First-principles data

formula	symmetry	theory	remark	E_form [eV atom⁻¹]
ordered CuGa0.5Al0.5O2	C2/m, No. 12	r2SCAN meta-GGA	-	-1.89
Li2Mg2TlGaO6	C2, No. 5	LAK	doubtful: it includes the strain energy of another functional's geometry	-2.12
ordered Mg0.75Zn0.25S0.25Te0.75	R3m, No. 160	HSE06 hybrid DFT	doubtful: it includes the strain energy of another functional's geometry	-1.01
ZnBeTe2	I-42d, No. 122	r2SCAN meta-GGA	-	-0.51
BaLaGe2	Cmcm, No. 63	DFT (PBEsol)	-	-0.76
MoGaAl	I41/amd, No. 141	HSE06 hybrid DFT	-	-0.29
ordered Sn0.2Ge0.6Si0.2	Imm2, No. 44	r2SCAN meta-GGA	-	0.06
ordered Ga0.25Al0.75As0.75Sb0.25	P3m1, No. 156	optB88-vdW	-	-0.44
Sc2PdPt2Zn	Ibam, No. 72	r2SCAN meta-GGA	-	-1.00
Sr3PbO4	Pm-3m, No. 221	r2SCAN meta-GGA	-	-2.52
NaAg3Cl3Br	P4/mmm, No. 123	r2SCAN meta-GGA	-	-0.97
Ba3OS2	P-3m1, No. 164	r2SCAN+rVV10	-	-2.50
Sr2Bi2CuO6 (Bi2201)	Cccm, No. 66	r2SCAN+U+rVV10	-	-1.91
Sn3CSi2	Imm2, No. 44	SG4	doubtful: it relaxed to a cell whose proportions differ from the given one's by over 8%	0.40
NbW3Se7Te	P3m1	vdW-DF-cx	-	-0.57
TlCdSbBr6	P312, No. 149	MACE-MPA-0+D3(BJ) (machine-learned potential)	-	-1.02
NbZnGa	P63/mmc, No. 194	r2SCAN+D3(BJ)	-	-0.18
ScVRu2	P4/mmm	r2SCAN meta-GGA	-	-0.47
Ca2CdIn	P4/mmm, No. 123	DFT (PBEsol)	-	-0.44
Li4Y3VO8	C2, No. 5	r2SCAN+U	-	-2.99
In4GaAs5	I-4	AM05	doubtful: it includes the strain energy of another functional's geometry	-0.23
TiPtCuAl	F-43m, No. 216	DFT-LDA	-	-0.72
Y3CoTe	P21/m, No. 11	HSE06 hybrid DFT	doubtful: it includes the strain energy of another functional's geometry	-0.59
GeHgS2	P-3m1, No. 164	PET-OMAD-S (machine-learned potential)	-	-0.19
Mn2Ir6B	Fm-3m, No. 225	r2SCAN meta-GGA	-	-0.26
CaSc2ZrO6	R3, No. 146	DFT (PBEsol)	-	-3.48
ScTaPt6	P4/mmm	r2SCAN meta-GGA	-	-0.95
Rb2CdGeTe4	Fddd, No. 70	r2SCAN+rVV10	-	-0.71
HfTaNbC3	P3m1, No. 156	r2SCAN meta-GGA	-	-0.83
SrIrSn	C2/m, No. 12	r2SCAN meta-GGA	-	-0.56
AuAs2	C2/c, No. 15	r2SCAN meta-GGA	-	-0.04
Ru5TiSi4	P4/mmm, No. 123	r2SCAN meta-GGA	-	-0.70